Calculated properties

Y₂RhPd₃Ge₄ [P4̄m2]
functional: r2SCAN meta-GGA
unit cell volume: 180.2 Å³
number of atoms in the cell: 10
volume per atom: 18.02 Å³

MoPd₇ [P6̄m2]
functional: HSE06 hybrid DFT
unit-cell volume (Z = 1): 118.4 Å³

GaGeP [P3m1]
functional: DFT (PBEsol)
conventional cell volume: 126.0 Å³
number of formula units Z: 2

KPbBr3 [Amm2]
functional: DFT (PBEsol)
volume of the unit cell: 748.5 Å³
number of formula units Z: 4

YNi₂In₄ [I4/mmm]
functional: AM05
volume of the unit cell: 266.5 Å³
number of formula units Z: 2
volume per atom: 19.04 Å³

LuNiB₄ [Cmmm]
functional: r2SCAN meta-GGA
cell volume (Z = 4): 220.6 Å³

ordered AgI₀.₅Br₀.₅ [P4/nmm]
functional: PBE+D3
volume of the conventional unit cell (8 atoms): 211.8 Å³
volume per atom: 26.47 Å³

MgCo₂F₆ [P3̄1m]
functional: r2SCAN meta-GGA
remark: doubtful: it relaxed to a cell whose proportions differ from the given one's by over 8%
unit cell volume: 99.40 Å³
number of atoms in the cell: 9

Ag₂Be₆GaAlO₁₀ [P3̄m1]
functional: r2SCAN meta-GGA
unit cell volume: 172.6 Å³
number of atoms in the cell: 20
volume per atom: 8.630 Å³

TiNbO₄ [I4₁md]
functional: r2SCAN+U
unit-cell volume (24 atoms): 273.8 Å³
volume per atom: 11.41 Å³

Nb₄AsP₃ [Pmm2]
functional: r2SCAN meta-GGA
unit cell volume: 130.7 Å³
number of formula units Z: 1

CaYPt₂ [Amm2]
functional: DFT (PBEsol)
cell volume V: 174.2 Å³
number of formula units Z: 2

GeTa₄C₄Sn [Imm2]
functional: DFT (PBEsol)
unit cell volume: 319.2 Å³
number of formula units Z: 2

SiPS [Pnma]
functional: r2SCAN meta-GGA
conventional cell volume: 516.5 Å³
number of atoms in the cell: 24
volume per atom: 21.52 Å³

ZrTiTa₁₂W₂ [Fm3̄]
functional: r2SCAN meta-GGA
unit-cell volume (64 atoms): 1170 Å³

Hf₅Al₂C₃ [R3̄m]
functional: PET-OMAD-S (machine-learned potential)
unit cell volume (hexagonal axes, 30 atoms): 465.9 Å³